Simulation summary

tetragonal Pt3TcLa2Si4 (P-4m2) by DFT (r2SCAN) -> electrons per atom (filled shells, Pt 5d) 8.9, band centre from the Fermi level (filled shells, Pt 5d) -4.34 eV, electrons per atom (filled shells, Si 3p) 2.8, band centre from the Fermi level (filled shells, Si 3p) -3.79 eV
PtSe2 monolayer in contact with Bi (01-12) by r2SCAN+rVV10 -> unrelaxed work of separation 0.409 J/m², spacing 3.29 Å, work function of the contact 4.16 eV, change of vacuum level on adding the sheet 0.575 eV